Simulation summary

[optB88-vdW] cubic Si3C5 (No. 215): unit cell volume (8 atoms) = 74.44 Å³
[SevenNet-l3i5 (machine-learned potential)] cubic K2GeF6 (No. 225): unit cell volume = 587.7 Å³, number of atoms in the cell = 36
[r2SCAN] hexagonal Mn2SbTe (No. 187): unit cell volume = 93.72 Å³, number of formula units Z = 1
[LAK] tetragonal CSi7 (No. 115): unit cell volume (Z = 1) = 141.1 Å³
[r2SCAN] hexagonal Ca-Mn-Pd compound CaMn3Pd2 (No. 191): unit cell volume (Z = 1) = 110.8 Å³
[PBEsol] monoclinic AlGa2ScIn2N6 (No. 8): unit cell volume (Z = 2) = 310.9 Å³, volume per atom = 12.95 Å³
[PBEsol] HgAl2S4 (I-4): unit cell volume (14 atoms) = 309.8 Å³, volume per atom = 22.13 Å³
[r²SCAN+rVV10] RbV2S2F (P4/mmm): unit cell volume (Z = 1) = 118.1 Å³
[PBE] Si2GeN4 (Fd-3m): unit cell volume = 503.2 Å³, number of atoms in the cell = 56
[PBE] orthorhombic lithium molybdenum oxide Li2MoO4 (No. 31): unit cell volume (Z = 2) = 198.0 Å³
[PBEsol] BaVO2S (P4/mmm): unit cell volume (5 atoms) = 74.92 Å³, volume per atom = 14.98 Å³
[SevenNet-l3i5 (machine-learned potential)] trigonal La-Au-Zn-Al compound LaAu2ZnAl2 (No. 164): unit cell volume (Z = 1) = 121.2 Å³
[SevenNet-0+D3(BJ) (machine-learned potential)] monoclinic gallium aluminum phosphide Ga3AlP4 (No. 8): unit cell volume = 322.7 Å³, number of formula units Z = 2, volume per atom = 20.17 Å³
[PET-OMat-S (machine-learned potential)] orthorhombic Fe-Ag-Pt-Ni compound Fe5AgPt3Ni (No. 25): unit cell volume = 131.5 Å³, number of formula units Z = 1
[LDA] tetragonal Sn2Ge3Se4Te (No. 107): unit cell volume = 482.0 Å³, number of formula units Z = 2
[PBE] β-PtTi: unit cell volume (2 atoms) = 32.09 Å³
[r2SCAN] trigonal sodium calcium gadolinium fluoride NaCaGdF6 (No. 143): unit cell volume (Z = 1) = 111.6 Å³, volume per atom = 12.40 Å³
[r2SCAN] Sr3N2 (Ia-3): unit cell volume (Z = 16) = 1842 Å³
[SevenNet-l3i5 (machine-learned potential)] tetragonal OsK2Cl5Br (No. 107): unit cell volume (18 atoms) = 517.3 Å³
[AM05] trigonal Zn4GeSiO8 (No. 156): unit cell volume = 153.7 Å³, number of formula units Z = 1
[r2SCAN] MgZn2P2 (P-3m1): unit cell volume (5 atoms) = 86.35 Å³
[GFN1-xTB (tight binding)] tetragonal ZrSi2N4 (No. 122): unit cell volume (28 atoms) = 317.2 Å³
[PET-MAD-S 1.6 (machine-learned potential)] orthorhombic SnAl2GaRhSc3Ge (No. 44): unit cell volume (36 atoms) = 661.9 Å³, volume per atom = 18.39 Å³
[r²SCAN+rVV10] monoclinic zirconium cobalt germanide Zr2CoGe (No. 11): unit cell volume (8 atoms) = 140.9 Å³, volume per atom = 17.61 Å³
[r2SCAN] Co9Se8 (Fm-3m): unit cell volume (68 atoms) = 1132 Å³
[MACE-MPA-0 (machine-learned potential)] orthorhombic Co-Pt-Al compound Co2PtAl (No. 47): unit cell volume = 51.11 Å³, number of formula units Z = 1, volume per atom = 12.78 Å³
[revPBE] tetragonal titanium niobium nitride Ti3NbN4 (No. 123): unit cell volume = 80.78 Å³, number of formula units Z = 1
[MS2] cubic K2SiCl6 (No. 225): unit cell volume (Z = 4) = 910.8 Å³
[MEAM (force field)] cubic Mn-Fe compound MnFe3 (No. 221): unit cell volume = 47.66 Å³, number of atoms in the cell = 4
[CHGNet 0.3.0 (machine-learned potential)] Mg5Zn2O7 (R-3m): unit cell volume (hexagonal axes) = 411.3 Å³, number of formula units Z = 3
[LDA] tetragonal GaBSi4P2 (No. 82): unit cell volume (16 atoms) = 275.5 Å³, volume per atom = 17.22 Å³
[r²SCAN+rVV10] C15 Ni2Sc: unit cell volume = 318.0 Å³, number of atoms in the cell = 24